First-principles data

r2SCAN meta-GGA gives Sc2TmLaO6 (space group Pmc2_1, no. 26) (remark: 4f moments left out) a total magnetic moment per formula unit of 0.00 μB.
DFT (PBE) gives MnK2Te2 (space group Ibam, no. 72) (remark: other calculations of this phase find no net moment) a total magnetic moment per formula unit of 5.0 μB.